* HfNiSi (Pnma): PBEsol, harmonic minimum PBEsol ω_opt at Γ (< 0 if imaginary) 110 cm-1, highest zone-centre vibrational frequency in PBEsol neglecting LO–TO splitting 405 cm-1, lowest phonon frequency at cell-doubling q-points (PBEsol, negative if imaginary) 73 cm-1, GGA-PBEsol frequency of the leading phonon instability (negative, 0 if absent) 0 cm-1, maximum lattice vibrational frequency at the PBEsol level 418 cm-1, PBEsol mean phonon frequency ⟨ω⟩ 226 cm-1